Computed values

ZrSe2Cl2, fluorine replacing chlorine (FCl) in a sheet, x_F = 8.33% by HSE06 -> thickness between the outermost atoms 4.288 angstrom, ⟨d⟩ from the doped site to its 2 NNs 2.168 angstrom, areal strain based on area per atom -1.643 %